DFT results

BiGa2S4 (space group P4/nnc); r2SCAN with HSE06 band edges; n-type pinning energy below the conduction band minimum: 0.83 eV